DFT results

Ta₂Ru₅ in R-3m; HSE; conventional cell volume (hexagonal axes, 21 atoms): 307.2 Å³
IrCoNiAl3 in P3m1; DFT-LDA; conventional cell volume (6 atoms): 71.86 Å³
Sn₅GeSiC in Pm; PET-OMAD-S (machine-learned potential); conventional cell volume (Z = 1): 206.7 Å³
KNbI₆ in R-3; r²SCAN+rVV10; conventional cell volume (hexagonal axes, 24 atoms): 1002 Å³